Nb4W2CoNi in R-3m by DFT-r2SCAN => unit cell volume (hexagonal axes, 24 atoms) 380.9 Å³
Y5SeS5 in C2/m by DFT-r2SCAN => cell volume 515.9 Å³, number of atoms in the cell 22
SnSi3 in P-4m2 by DFT-r2SCAN => volume of the unit cell 93.53 Å³, number of formula units Z 1
LaInZnTe3 in P21/m by DFT-HSE06 => conventional cell volume (Z = 2) 433.0 Å³
NbW2CN2 in P-6m2 by DFT-r2SCAN => conventional cell volume (6 atoms) 62.70 Å³, volume per atom 10.45 Å³
Pd4InGaAl4 in C2/m by optPBE-vdW => cell volume V 346.7 Å³, number of formula units Z 2, volume per atom 17.33 Å³
Ba2CeGeO6 in Fm-3m by DFT-r2SCAN => unit cell volume (Z = 4) 574.4 Å³
C6H15NO4 in C2 by r2SCAN+rVV10 => unit-cell volume (104 atoms) 812.2 Å³
Sr2Cu in Pnma by MACE-MPA-0 (machine-learned potential) => volume of the conventional unit cell (Z = 4) 467.6 Å³, volume per atom 38.97 Å³
V3O4 in I41/amd by DFT-HSE06 => unit cell volume 298.5 Å³, number of atoms in the cell 28
Ru in Im-3m by AM05 => volume of the unit cell (2 atoms) 27.38 Å³, volume per atom 13.69 Å³
CsRb3TlBr5 in P1 by DFT-PBEsol => unit cell volume (Z = 1) 403.6 Å³
double perovskite Rb2NaInF6 by rSCAN => volume of the unit cell 641.6 Å³, number of formula units Z 4
Y3SbTe2 in Immm by DFT-PBEsol => unit cell volume 339.7 Å³, number of formula units Z 2
zircon-type ZrSiO4 by r2SCAN+D4 => cell volume V (Z = 4) 261.4 Å³
Mg5ZnTeS2Se3 in P1 by DFT (LDA) => unit cell volume 299.3 Å³, number of formula units Z 1